Simulation summary

monoclinic PdK2H2F8 (P21/c); DFT-r2SCAN; mean electron effective mass: 14.00 m_e
monoclinic ScKRb2Br6 (C2/m); r²SCAN+rVV10; mean electron effective mass: 6.80 m_e
orthorhombic Rb3OCl (Pnma); r²SCAN+rVV10; mean electron effective mass: 0.40 m_e
monoclinic TcK3Rb2O6 (C2/m); DFT-r2SCAN; mean electron effective mass: 2.20 m_e
Sn2PtS3Se3 (P3m1); SCAN+rVV10; mean electron effective mass: 0.45 m_e
Mn2TeS6 (C2/m); r²SCAN+rVV10; mean electron effective mass: 0.96 m_e
Rb6AuH3Cl2 (C2/m); r²SCAN+rVV10; mean electron effective mass: 0.63 m_e
Pb2CdI6 (P-31m); r²SCAN+rVV10; mean electron effective mass: 0.65 m_e